Task: estimate the DFT-PBEsol result for Cs2CaMg2S4 (C2/m).
Answer: unit cell volume 492.3 Å³, number of formula units Z 2 and volume per atom 27.35 Å³

Task: estimate the DFT-PBE result for MgMoO₄ (P6₄22).
Answer: unit cell volume (18 atoms) 391.1 Å³

Q: What does vdW-DF-cx give for Ga₄Al₂PSb₅ (P3m1)?
A: The unit cell volume is 337.7 Å³ and the number of formula units Z is 1.

Task: estimate the EAM (force field) result for L12 Zr₃Al.
Answer: unit cell volume 89.52 Å³ and number of formula units Z 1

Q: What does BLYP give for Ti3Ag (Pm-3m)?
A: The unit cell volume (Z = 1) is 71.06 Å³ and the volume per atom is 17.77 Å³.

Task: estimate the r2SCAN+U result for Cu₂CrVO₄ (P2/m).
Answer: unit cell volume 88.80 Å³ and number of formula units Z 1

Q: What does DFT-r2SCAN give for PrZnGa (P63/mmc)?
A: The unit cell volume (Z = 2) is 134.6 Å³.

Task: estimate the DFT-r2SCAN result for Pr₂Sn₂O₇ (Fd-3m).
Answer: unit cell volume (Z = 8) 1214 Å³ and volume per atom 13.79 Å³

Q: What does DFT-PBEsol give for TaAs (I4₁md)?
A: The unit cell volume (8 atoms) is 136.6 Å³.

Task: estimate the GFN1-xTB (tight binding) result for PbSi4C5 (R3m).
Answer: unit cell volume (hexagonal axes, 30 atoms) 370.1 Å³ and volume per atom 12.34 Å³

Q: What does DFT-PBEsol give for SrPb₅Te₆ (C2/m)?
A: The unit cell volume is 815.6 Å³, the number of atoms in the cell is 24 and the volume per atom is 33.98 Å³.

Task: estimate the EAM (force field) result for theta-Al₂Cu.
Answer: unit cell volume (12 atoms) 176.7 Å³

Q: What does DFT-PBEsol give for InGa4AlN6 (P3m1)?
A: The unit cell volume is 142.4 Å³ and the number of atoms in the cell is 12.

Q: What does DFT-PBEsol give for SrBi2O6 (P-31m)?
A: The unit cell volume (Z = 1) is 144.2 Å³.

Q: What does DFT-r2SCAN give for KTh2P3 (P-3m1)?
A: The unit cell volume (6 atoms) is 172.8 Å³.

Q: What does DFT-r2SCAN give for NbMo6 (R-3m)?
A: The unit cell volume (hexagonal axes, Z = 3) is 334.5 Å³.

Task: estimate the r2SCAN+rVV10 result for ZnSn₂Bi (R3m).
Answer: unit cell volume (hexagonal axes) 319.7 Å³ and number of formula units Z 3

Task: estimate the DFT-r2SCAN result for SrZnO2 (Cmcm).
Answer: unit cell volume 220.3 Å³, number of formula units Z 4 and volume per atom 13.77 Å³

Q: What does DFT-PBEsol give for Ag₃NiAl₄ (P4/mmm)?
A: The unit cell volume is 119.5 Å³, the number of formula units Z is 1 and the volume per atom is 14.94 Å³.

Task: estimate the HSE06+D3 result for YOBr (P4/nmm).
Answer: unit cell volume (6 atoms) 124.5 Å³

Q: What does DFT-r2SCAN give for Ba₃SSe₂ (P-3m1)?
A: The unit cell volume (Z = 1) is 212.7 Å³.

Q: What does DFT-r2SCAN give for KBaMo₆S₆ (P-6)?
A: The unit cell volume (Z = 1) is 292.6 Å³.

Task: estimate the PET-OMat-S (machine-learned potential) result for TiSiC₂ (R3m).
Answer: unit cell volume (hexagonal axes) 143.1 Å³ and number of formula units Z 3

Q: What does r2SCAN+U give for Bi₂NiCrO₆ (R3)?
A: The unit cell volume (hexagonal axes, Z = 3) is 358.8 Å³.

Q: What does r2SCAN+D3(BJ)-ATM give for B2 VRu?
A: The unit cell volume (Z = 1) is 26.47 Å³.

Task: estimate the DFT-r2SCAN result for CdGa₂Bi₂ (Cmmm).
Answer: unit cell volume (10 atoms) 267.7 Å³

Task: estimate the DFT-r2SCAN result for PbSnS₂ (Pmm2).
Answer: unit cell volume (Z = 1) 104.3 Å³

Task: estimate the MACE-MPA-0 (machine-learned potential) result for ZnCdSc₄O₈ (R3m).
Answer: unit cell volume (hexagonal axes) 551.7 Å³ and number of formula units Z 3

Q: What does DFT-r2SCAN give for LaRhGa₆ (P4/mmm)?
A: The unit cell volume (8 atoms) is 149.7 Å³.

Task: estimate the DFT-r2SCAN result for rock-salt YS (Fm-3m).
Answer: unit cell volume (8 atoms) 168.8 Å³

Q: What does DFT-r2SCAN give for Ni₂GeSi (P2₁)?
A: The unit cell volume is 95.62 Å³ and the number of formula units Z is 2.

Q: What does MACE-MPA-0 (machine-learned potential) give for GaSb (Pm-3m)?
A: The unit cell volume is 46.03 Å³ and the number of formula units Z is 1.